{"formula": "CaMnGe", "sg": "P4/nmm", "xc": "r2SCAN+U", "remark": "without LO-TO splitting", "highest zone-center phonon [cm-1]": 230}
{"formula": "Ag6PdF12", "sg": "R-3", "xc": "DFT (r2SCAN)", "nearest neighbours (Pd–F) [Å]": 1.96, "nearest neighbours (Ag–F) [Å]": 2.18}
{"formula": "PtSiSb", "sg": "Pbca", "case": "substitutional Se on the Sb site, under the most favorable growth conditions for the defect", "xc": "r2SCAN with HSE06 band edges", "formation energy with Fermi level at valence band top (charge +1) [eV]": 0.56, "formation energy with Fermi level at valence band top (charge 0) [eV]": 0.94}
{"formula": "Y4GeO8", "sg": "Pnma", "xc": "DFT (r2SCAN)", "electronic permittivity": 3.76, "ionic permittivity": 9.59, "refractive index": 1.94, "birefringence": 0.064, "reflectance below the gap": 0.102, "electronic polarisability [Å³ per formula unit]": 20.1, "experiment": "Y4GeO8 (phase not stated): refractive index 1.887"}
{"formula": "CuWO4", "sg": "P-1", "xc": "DFT (r2SCAN)", "sizes of spin moments (with spin-orbit coupling, Cu) [μB]": 0.66}
{"formula": "ZrTiAgAu", "sg": "P4mm", "xc": "DFT (r2SCAN)", "states at the Fermi level per eV per atom of its element (Zr 4d)": 0.62, "states at the Fermi level per eV per atom of its element (Ti 3d)": 0.92, "states at the Fermi level per eV per atom of its element (Ag 4d)": 0.038, "states at the Fermi level per eV per atom of its element (Au 5d)": 0.048}
{"formula": "Ba2CaIrO6", "sg": "Fm-3m", "xc": "DFT (r2SCAN)", "field gradient Vzz (Ba) [×10²¹ V/m²]": 0.43, "field gradient's asymmetry (Ba)": 0.00, "quadrupole coupling size (Ba) [MHz]": 2.47, "highest NQR line (Ba) [MHz]": 1.23, "field gradient Vzz (Ca) [×10²¹ V/m²]": 0.00, "field gradient Vzz (O) [×10²¹ V/m²]": 6.55}
{"formula": "Mg5ZnS2Se2Te2", "sg": "P1", "xc": "DFT (PBEsol)", "mean electronic relative permittivity": 5.346, "long-wavelength refractive index (mean over directions)": 2.312}
{"formula": "Cr2Ru3Rh4", "sg": "P-1", "xc": "DFT (r2SCAN)", "magnetic moment [μB/atom]": 0.00}
{"formula": "BiMgPtO6", "sg": "P42nm", "xc": "DFT (r2SCAN)", "formation energy [eV/atom]": -1.21}
{"formula": "Zr3C2", "sg": "R-3m", "case": "Ca in dilute solid solution", "xc": "DFT (r2SCAN)", "heat of solution of Ca [eV]": 1.78, "heat of solution of Ca at saturation [eV]": 1.78, "change of volume by one atom of Ca [Å³]": 5.9}
{"formula": "chalcopyrite zinc silicon diarsenide", "xc": "DFT (r2SCAN)", "remark": "without LO-TO splitting", "highest zone-center phonon [cm-1]": 396}